Computed values

We ran r²SCAN+U+rVV10 on Rb2Cu3O4 (space group C2/m) and found that its total moment μ_tot is 0.00 μB per formula unit.
We ran r²SCAN+rVV10 on monoclinic La2C3N6 (space group C2/m) and found that its total moment μ_tot is 0.00 μB per formula unit.
We ran r²SCAN on orthorhombic Fe2UB6 (space group Immm) (remark: the magnetic order is undecided) and found that its total moment μ_tot is 0.00 μB per formula unit.
We ran GGA-PBEsol on cubic GeMn2O4 (space group Fd-3m) (remark: not the ground state) and found that its total moment μ_tot is 9.83 μB per formula unit.
When Mn6Al2O (space group P-3m1) is calculated with PBEsol+SOC (remark: another spin order may be lower), the total moment μ_tot is 17.86 μB per formula unit.
When cubic NiRbF3 is calculated with r²SCAN+U, the total moment μ_tot is 0.00 μB per formula unit.
When tetragonal Cd5Cs2Te6 (space group P-4m2) is calculated with r²SCAN+rVV10, the total moment μ_tot is 0.00 μB per formula unit.
We ran r²SCAN on rhombohedral Mn4CaS8 (space group R-3m) and found that its total moment μ_tot is 4.33 μB per formula unit.
When Rh2O3(II)-type In2O3 is calculated with r²SCAN, the total moment μ_tot is 0.00 μB per formula unit.
We ran r²SCAN on hexagonal Cu2Sr2KCl2 (space group P-6m2) and found that its total moment μ_tot is 0.00 μB per formula unit.
We ran r²SCAN on fluorite-type HoH2 (remark: 4f moments left out) and found that its total moment μ_tot is 0.00 μB per formula unit.
We ran GGA-PBE on hexagonal Ga2Mn6HfGe4 (space group P6/mmm) and found that its total moment μ_tot is 11.19 μB per formula unit.
We ran r²SCAN on 2H AlCu3 martensite and found that its total moment μ_tot is 0.00 μB per formula unit.
We ran GGA-PBE on orthorhombic Ga3Mn3VTa2 (space group Ima2) (remark: another spin order may be lower) and found that its total moment μ_tot is 3.92 μB per formula unit.
We ran r²SCAN on rhombohedral MoCa3As3 (space group R-3) and found that its total moment μ_tot is 0.00 μB per formula unit.
We ran SCAN on rhombohedral Al3ZnEu2 (space group R-3m) (remark: another spin order may be lower) and found that its total moment μ_tot is 14.22 μB per formula unit.